Simulation summary

Cu7 Ni3 (R-3m) was studied in r²SCAN, where its unit cell volume (hexagonal axes) equals 333.3 Å³ and its number of atoms in the cell equals 30.
Hf1 Mg1 N6 Zr4 (C2/m) was studied in r²SCAN, where its unit-cell volume equals 281.5 Å³ and its number of atoms in the cell equals 24.
antifluorite dipotassium hexachlororhenate (Fm-3m) was studied in r2SCAN+rVV10, where its cell volume equals 921.2 Å³ and its number of formula units Z equals 4.
Cd1 Zn1 Zr1 (P4/nmm) was studied in HSE, where its volume of the conventional unit cell (6 atoms) equals 118.8 Å³.